DFT results

Crystal, Space group, Theory, Result
CaLuRh2, "P4/mmm, no. 123", GGA-PBEsol, unit cell volume (4 atoms) 74.53 Å³; volume per atom 18.63 Å³
S2Te, "R-3m, no. 166", DFT-LDA, "cell volume (hexagonal axes, 9 atoms) 211.2 Å³"
CrRh5, "Cmmm, no. 65", GGA-PBEsol, conventional cell volume 159.6 Å³; number of formula units Z 2
Hf2CoCuGe2, Pmc21, r²SCAN, unit cell volume 185.3 Å³; number of formula units Z 2